Formula, Space group, System, Functional, Remark, Result
NaAgCl6, #2, "Na_i^× defect, periodic cell with 32 atoms", HSE06+D3(BJ), -, calculated largest energy gap near the Fermi level 1.430 eV; calculated HOMO-LUMO gap 0.149 eV; cell spin magnetic moment 1 Bohr magnetons; maximum spin magnetic moment on a single atom 0.323 Bohr magnetons
Gd3CCl3, #214, -, DFT-r2SCAN, -, Gd-projected mean phonon frequency 114 1/cm; C-projected mean phonon frequency 363 1/cm; Cl-projected mean phonon frequency 182 1/cm
BaCuIn4, #51, -, DFT-r2SCAN, -, average Bader charge of Ba 1.21 e; average Bader charge of Cu -0.46 e; average Bader charge of In -0.19 e
Cs2RbAg3Sb2, #166, -, r²SCAN+rVV10, -, magnitude of C_Q(Rb) 4.07 MHz; max. NQR freq. (Rb) 2.04 MHz; EFG tensor eigenvalue V_zz for Ag -18.7 ×10²¹ V/m²; Ag quadrupolar asymmetry parameter η_Q 0.21; EFG tensor eigenvalue V_zz for Sb 4.86 ×10²¹ V/m²; Sb quadrupolar asymmetry parameter η_Q 0.00
CsZn2NpCl8, #148, -, r²SCAN+rVV10, -, electron DOS effective mass 21 m₀; N_C (300 K) 2.5e+21 cm^-3; gap to the next-higher conduction band in the same spin channel 0.12 eV; absolute energy difference between the majority- and minority-spin conduction band edges 0.80 eV; density-of-states mass m_d* for holes 19 m₀; effective density of states for holes at T = 300 K 2.1e+21 cm^-3
Na3NiH5, #63, -, DFT-r2SCAN, -, phonon free energy at 50 K 111 meV per atom; phonon free energy at 100 K 109 meV per atom; phonon free energy at 200 K 99 meV per atom; phonon free energy at 298 K 83 meV per atom; phonon free energy at 600 K 2 meV per atom; phonon free energy at 1000 K -152 meV per atom
B1 LaS, -, -, optB88-vdW, -, G_iso 40.4 GPa; Young's modulus of a randomly oriented polycrystal 104 GPa; Poisson's ratio (polycrystalline average) 0.292; stiffness matrix element C11 203 GPa; stiffness matrix element C12 23.9 GPa; stiffness matrix element C13 23.9 GPa
RaAgAmTe3, #63, -, r²SCAN+rVV10, -, Ag 4d projected DOS at the Fermi level (states/eV per Ag atom) 0.063; Ra 6d projected DOS at the Fermi level (states/eV per Ra atom) 0.082; Am 6d projected DOS at the Fermi level (states/eV per Am atom) 0.089; Am 5f projected DOS at the Fermi level (states/eV per Am atom) 1.71; Te 5s projected DOS at the Fermi level (states/eV per Te atom) 0.005; Te 5p projected DOS at the Fermi level (states/eV per Te atom) 0.34
Au2RhIn, #119, -, DFT-r2SCAN, -, Au 5d projected DOS at the Fermi level (states/eV per Au atom) 0.078; Rh 4d projected DOS at the Fermi level (states/eV per Rh atom) 0.53; In 5s projected DOS at the Fermi level (states/eV per In atom) 0.059; In 5p projected DOS at the Fermi level (states/eV per In atom) 0.25
Co3Ga4, #166, -, DFT-r2SCAN, -, average Bader charge of Co -0.38 e; average Bader charge of Ga 0.29 e
Ta3Fe8Pt, R3m, -, DFT-r2SCAN, -, electron occupation of the 5d subshell per tantalum atom 4.1; barycentre of the filled part of the Ta 5d band referenced to the Fermi energy -2.81 eV; electron occupation of the 3d subshell per iron atom 6.8; barycentre of the filled part of the Fe 3d band referenced to the Fermi energy -2.68 eV; electron occupation of the 5d subshell per platinum atom 8.9; barycentre of the filled part of the Pt 5d band referenced to the Fermi energy -3.97 eV
monoclinic ZnSiO3 pyroxene, -, "Si_i defect, at the chemical potential limit most favorable to the defect", r²SCAN with HSE06 band edges, further charges may be stable, "formation energy (charge +2, Fermi level at VBM) -1.51 eV; formation energy (charge 0, Fermi level at VBM) 6.97 eV"